DFT results

1. V₆Sn₂C (space group P6̄2m, no. 189): r2SCAN electrons per atom (filled shells, V 3d) 4.0, band centre from the Fermi level (filled shells, V 3d) -1.95 eV, electrons per atom (filled shells, Sn 5s) 1.4, band centre from the Fermi level (filled shells, Sn 5s) -8.54 eV, electrons per atom (filled shells, Sn 5p) 3.1, band centre from the Fermi level (filled shells, Sn 5p) -3.65 eV
2. Li3Mg13 (space group Amm2): r2SCAN resistivity times mean free path along worst axis 15.9 ×10⁻¹⁶ Ω m²
3. AgCu₅O₃ (space group P3̄m1, no. 164): r2SCANh calculated least direct gap 1.43 eV, density 6.40 g/cm³, energy above competing phases 61 meV/atom
4. CsKO₂ (space group C2/c, no. 15), Ba_K, 1 in 8: HSE06 calculated widest gap near the Fermi level 2.945 eV, calculated gap between filled and empty levels 0.000 eV
5. La₂AsH₃ (space group C2/m, no. 12): r2SCAN electron density of states mass 0.72 m_e, effective density of conduction states at 300 K 1.5e+19 per cm³, distance to the next conduction band 0.45 eV, hole mass 0.80 m_e, hole density of states mass 1.3 m_e, effective density of valence states at 300 K 3.8e+19 per cm³
6. ZrSnGe₂O₇ (space group C2, no. 5): r2SCAN powder d 3.34 pm/V, largest d with pump and harmonic polarised alike 7.00 pm/V, Miller ratio 0.101 pm/V
7. LaMgGa4 (space group P6/mmm): PET-OMAD-S (machine-learned potential) elastic constant C44 36.24 GPa, Poisson's ratio (Hill average) 0.295, longitudinal speed of sound in a polycrystal 4.043 km/s, transverse speed of sound in a polycrystal 2.180 km/s, elastic Debye temperature 267.9 K
8. Ca2Al2Sn2O9 (space group Pbcn), Al on Sn's site: r2SCAN with HSE06 band edges zero phonon line (electron capture at charge 0) 3.39 eV